First-principles data

Formula  Space group  Case  Theory  Result
BaCuSO  Pmmm  +1.5% uniaxial strain along [001], other dimensions held  HSE06  computed band gap 0.00 eV
BaV2O6·H2O  P212121  -  vdW-DF2  formation energy -2.48 eV per atom
Cs2AlF5  P4/mmm  -  PBEsol  hole mass (harmonic mean over directions) 3.979 m_e; shear modulus (Hill average) 15.56 GPa; Young's modulus (Hill average) 39.26 GPa; elastic constant C11 48.38 GPa; elastic constant C12 5.73 GPa
Ho3Tl5  Cmcm  Ho 3d XPS peak, reference: holmium, in space group 194  r²SCAN  binding energy shift 0.86 eV; initial state part of the shift 0.87 eV; screening part of the shift -0.01 eV